Computed values

Q: What does DFT (PBEsol) give for CaZnTe2 in P-31m (remark: doubtful: the cell and its end members may not have kept one structure)?
A: The alloy formation enthalpy from the P63/mmc parent compounds CaTe and ZnTe is 91.39 meV/atom.